Simulation summary

Within r²SCAN+rVV10, I4mm Pb2ZrTiO6(110) [perovskite (100)] on Fm-3m PbS(100) is found to have a work of separation W_sep of 1.35 J m⁻², a shortest interatomic distance across the interface of 2.56 Å and an interfacial dipole energy of -0.341 eV. tetragonal Pt₂Si(112) on a cubic YPt₃(110) substrate was studied in r²SCAN+rVV10, where its work of separation W_sep equals 4.34 J m⁻², its shortest interatomic distance across the interface equals 2.36 Å and its contact potential Vc equals 0.42 eV. bilayer NaTi2O4(OH) was studied in r²SCAN+rVV10, where its ideal work of separation equals 0.484 J m⁻², its interlayer shear force constant per unit area equals 22.1 GPa/nm and its vertical separation Δz from the lower layer's top atom to the upper layer's bottom atom equals 1.459 Å. Within r²SCAN+rVV10, TiN(001) on KBr(110) (rock salt structure) (remark: this method failed a lab check: a work of adhesion's change between two substrates) is found to have a work of separation W_sep of 0.360 J m⁻², an effective work of adhesion min(W_sep, 2γ_metal) of 0.364 J m⁻² and an equilibrium wetting angle θeq of 143 °. tetragonal Ca₄Sb₂O(001) on a monoclinic Y₂MoO₆(100) substrate was studied in r²SCAN+rVV10, where its work of separation W_sep equals 1.01 J m⁻², its shortest interatomic distance across the interface equals 2.23 Å and its interfacial dipole energy equals -0.18 eV. Within r²SCAN+rVV10, the Na(110)–PtSi(210) interface is found to have a work of separation W_sep of 1.71 J m⁻², an effective work of adhesion min(W_sep, 2γ_metal) of 0.53 J m⁻², an equilibrium wetting angle θeq of 0 ° and an interlayer distance at the interface of 1.70 Å. Within r²SCAN+rVV10, tetragonal CdSiAs₂(101) on a cubic AlSb(100) substrate is found to have a work of separation W_sep of 1.08 J m⁻², a shortest interatomic distance across the interface of 2.45 Å and an interfacial dipole energy of -0.212 eV. Within r²SCAN+rVV10, cubic Ge(110) on an orthorhombic SnS(100) substrate, coincidence cell 2 is found to have a work of separation W_sep of 0.488 J m⁻², a shortest interatomic distance across the interface of 2.41 Å and an interfacial dipole energy of 0.573 eV. cubic Cs₂ZrCl₆(110) on a tetragonal CuInSe₂(110) substrate was studied in r²SCAN+rVV10, where its work of separation W_sep equals 0.133 J m⁻², its shortest interatomic distance across the interface equals 2.78 Å and its interfacial dipole energy equals -0.470 eV. Within r²SCAN+rVV10, Pn-3m Cu2O(110) on R-3m KPrS2(10-14) is found to have a work of separation W_sep of 1.43 J m⁻², a shortest interatomic distance across the interface of 2.08 Å and an interfacial dipole energy of 0.62 eV. cubic Na₂O(110) on an orthorhombic Bi₂Al₄O₉(010) substrate was studied in r²SCAN+rVV10, where its work of separation W_sep equals 0.77 J m⁻², its shortest interatomic distance across the interface equals 2.18 Å and its interfacial dipole energy equals -1.01 eV. Within r²SCAN+rVV10, trigonal BeF₂(101̄1) on a hexagonal BeO(112̄0) substrate is found to have a work of separation W_sep of 1.05 J m⁻², a shortest interatomic distance across the interface of 1.59 Å and an interfacial dipole energy of -0.0801 eV.